Calculated properties

| Compound | Space group | Theory | Result |
|---|---|---|---|
| Sc₂AuZn | Fm3̄m, no. 225 | r2SCAN | real part of the dielectric function at 633 nm 1.3; imaginary permittivity ε″ at 633 nm 9.9 |
| Pt₆Bi₂P | C2/m, no. 12 | r2SCAN | unscreened Drude plasma energy 3.96 eV; smallest eigenvalue of the unscreened plasma frequency tensor 3.38 eV; lowest plasmon excitation energy 16.89 eV; percentage of solar radiation absorbed by an opaque slab 40 %; visible light transmission (VLT) through a 10 nm film 18 %; spectral width of the hyperbolic regime 0.00 eV |
| BaErReN₄ | P2₁/m, no. 11 | r2SCAN | cell volume per atom 17.4 Å3/atom |
| La2Cu3Sn | Fmmm | r2SCAN | lanthanum 5d density of states at the Fermi energy per eV per lanthanum atom 1.10; lanthanum 4f density of states at the Fermi energy per eV per lanthanum atom 0.095; copper 3d density of states at the Fermi energy per eV per copper atom 0.11; tin 5s density of states at the Fermi energy per eV per tin atom 0.023; tin 5p density of states at the Fermi energy per eV per tin atom 0.55 |
| Pd₄Si | Fdd2, no. 43 | r2SCAN | principal component of the electric field gradient at the silicon site -1.53 ×10²¹ V/m²; asymmetry parameter η of the Si EFG tensor 0.30 |
| Sc2CoPdC | P4/mmm | r2SCAN | elastic shear modulus 66.3 GPa; Young's modulus E 171 GPa; lateral contraction ratio ν 0.29; mass density 5.94 g cm⁻³; bulk modulus (K) 135 GPa; universal anisotropy index A^U 1.2 |
| K2MnZr2Te6 | C2/m | r2SCAN+rVV10 | hull distance 26 meV atom⁻¹; atomisation energy per atom 3.98 eV per atom; mass density 4.83 g cm⁻³; SOC-corrected formation energy -1.035 eV per atom |
| film of Nb₃Sn(110) [Pm3̄n] on AlN(112̄0) [P6₃mc] | - | r2SCAN+rVV10 | minimum atom–atom distance between film and substrate 2.00 Å; interface dipole -0.08 eV |